VO(SeO₃) (space group P2₁/c), for T = 300 K | r2SCAN+U | median free path (heat carriers) 18 nm | median speed (heat carriers) 3.2 km/s | median lifetime (heat carriers) 5.6 ps
Mn₃VSe₈ (space group R-3m) | r2SCAN+rVV10 | mean Bader basin volume (Mn) 10.2 Å³ | mean Bader basin volume (V) 9.8 Å³ | mean Bader basin volume (Se) 27.1 Å³